Lu2SbO2 (space group I4/mmm) | hybrid DFT (HSE06) | unit cell volume (10 atoms) 186.3 Å³
Pt12Cr3Mn (space group Im-3m) | DFT (PBEsol) | unit cell volume (32 atoms) 461.2 Å³ | volume per atom 14.41 Å³
Rh5MgSc4 (space group P4/mmm) | DFT (r2SCAN) | cell volume 161.6 Å³ | number of atoms in the cell 10
BaTeO3 (space group C2/c) | DFT (r2SCAN) | cell volume 755.6 Å³ | number of atoms in the cell 40 | volume per atom 18.89 Å³
In4BAs5 (space group I-4) | mBEEF | cell volume V 494.2 Å³ | number of formula units Z 2
NbTaC (space group P3m1) | DFT (PBE) | conventional cell volume (Z = 1) 42.15 Å³
Ir4HgAl3 (space group P4/mmm) | DFT (r2SCAN) | unit cell volume 115.8 Å³ | number of atoms in the cell 8
Fe4YAs2 (space group P42/mnm) | DFT (PBEsol) | conventional cell volume (Z = 2) 186.8 Å³